{"compound": "rhombohedral BiDySe3", "space_group": "R3m", "method": "r2SCAN+rVV10", "remark": "4f moments left out", "net spin moment [Bohr magnetons per atom]": 0.00}
{"compound": "rhombohedral Ag3GdTe3", "space_group": "R-3", "method": "r2SCAN+rVV10", "net spin moment [Bohr magnetons per atom]": 0.00}
{"compound": "hexagonal Ga2In2CuO7", "space_group": "P63/mmc", "method": "r2SCAN", "remark": "the magnetic order is undecided", "net spin moment [Bohr magnetons per atom]": 0.00}
{"compound": "rhombohedral PtFe", "space_group": "R-3m", "method": "LDA", "net spin moment [Bohr magnetons per atom]": 1.50, "measured": "PtFe (L1_0, P4/mmm): saturation moment per atom = 1.7 μB (approximate value, magnetometry)"}
{"compound": "tetragonal Co3TaSc2", "space_group": "P4/mmm", "method": "HSE06", "remark": "doubtful: the cell isn't fully relaxed", "net spin moment [Bohr magnetons per atom]": 0.35}
{"compound": "RhTiS3", "space_group": "R-3", "method": "r2SCAN+rVV10", "net spin moment [Bohr magnetons per atom]": 0.00}
{"compound": "hexagonal Sn3Ni5Li", "space_group": "P63/mcm", "method": "r2SCAN", "net spin moment [Bohr magnetons per atom]": 0.00}
{"compound": "MgCuSn", "space_group": "Pnma", "method": "r2SCAN+rVV10", "net spin moment [Bohr magnetons per atom]": 0.00}
{"compound": "orthorhombic CoMoSi", "space_group": "Ama2", "method": "r2SCAN", "net spin moment [Bohr magnetons per atom]": 0.00}
{"compound": "tetragonal Be2GeO4", "space_group": "I-42d", "method": "PBE0", "net spin moment [Bohr magnetons per atom]": 0.00}
{"compound": "monoclinic MnY2O5", "space_group": "C2/m", "method": "r2SCAN", "remark": "the magnetic order is undecided", "net spin moment [Bohr magnetons per atom]": 0.38}
{"compound": "CaZnF4", "space_group": "I41/a", "method": "r2SCAN+rVV10", "net spin moment [Bohr magnetons per atom]": 0.00}
{"compound": "NaHgPO4", "space_group": "Cmcm", "method": "r2SCAN", "net spin moment [Bohr magnetons per atom]": 0.00}
{"compound": "LiNiO2", "space_group": "P21/c", "method": "optB86b-vdW", "net spin moment [Bohr magnetons per atom]": 0.25}
{"compound": "tetragonal AuBe4Cu9Si4B2S20", "space_group": "I-4", "method": "r2SCAN", "net spin moment [Bohr magnetons per atom]": 0.00}
{"compound": "Mn3Ni24AlGe4", "space_group": "Pm-3m", "method": "r2SCAN", "net spin moment [Bohr magnetons per atom]": 0.64}
{"compound": "Cu(NH3)5F2·NH3", "space_group": "P21", "method": "r2SCAN+rVV10", "net spin moment [Bohr magnetons per atom]": 0.00}
{"compound": "monoclinic SnFe5", "space_group": "C2/m", "system": "spins ferromagnetic", "method": "HSE06", "net spin moment [Bohr magnetons per atom]": 2.30}
{"compound": "TaNi7Pt4", "space_group": "P-1", "method": "r2SCAN", "net spin moment [Bohr magnetons per atom]": 0.38}
{"compound": "Cs3Bi2CuS5", "space_group": "R3m", "method": "r2SCANh", "net spin moment [Bohr magnetons per atom]": 0.00}
{"compound": "La4MgIn2", "space_group": "R-3m", "method": "r2SCAN", "net spin moment [Bohr magnetons per atom]": 0.00}
{"compound": "cubic Ti8Ba7O24", "space_group": "Pm-3m", "method": "r2SCAN+rVV10", "remark": "the magnetic order is undecided", "net spin moment [Bohr magnetons per atom]": 0.05}
{"compound": "hexagonal GaCuO2", "space_group": "P-6m2", "method": "r2SCAN+U", "net spin moment [Bohr magnetons per atom]": 0.00}
{"compound": "trigonal AlCr7VTa3", "space_group": "P3m1", "method": "r2SCAN", "net spin moment [Bohr magnetons per atom]": 0.00}
{"compound": "PrNi5", "space_group": "P6/mmm", "method": "r2SCANh", "remark": "4f moments left out", "net spin moment [Bohr magnetons per atom]": 0.37}
{"compound": "hexagonal Al3Zr5Sc", "space_group": "P63/mcm", "method": "r2SCAN", "net spin moment [Bohr magnetons per atom]": 0.11}
{"compound": "monoclinic SnSc2Te4", "space_group": "C2/m", "method": "vdW-DF3-opt2", "net spin moment [Bohr magnetons per atom]": 0.00}
{"compound": "orthorhombic Ga3Tl2Li3K4F18", "space_group": "Immm", "method": "r2SCAN", "net spin moment [Bohr magnetons per atom]": 0.00}
{"compound": "Co2AlSn", "space_group": "I4/mmm", "method": "SCAN+rVV10", "net spin moment [Bohr magnetons per atom]": 0.36}
{"compound": "cubic PdFe4Ta", "space_group": "F-43m", "method": "r2SCAN", "net spin moment [Bohr magnetons per atom]": 1.52}
{"compound": "rhombohedral Cu3Ag2Co2", "space_group": "R3m", "system": "at 9 GPa", "method": "PBEsol", "net spin moment [Bohr magnetons per atom]": 0.45}
{"compound": "Co3AuN", "space_group": "Pm-3m", "method": "r2SCAN", "net spin moment [Bohr magnetons per atom]": 1.01}